Computed values

Task: estimate the HSE06 result for holes trapped by the film itself in melt-quenched amorphous HfO$_{2}$ (mean over sites) (remark: this method failed its lab check; a learned potential made the glass).
Answer: charge-state transition level (2+/+) referenced to the VBM 1.78 eV, charge-state transition level (2+/+) under the CBM 3.84 eV, charge-state transition level (+/0) referenced to the VBM 1.00 eV, charge-state transition level (+/0) under the CBM 4.62 eV, charge-state transition level (2+/0) referenced to the VBM 1.39 eV and charge-state transition level (2+/0) under the CBM 4.23 eV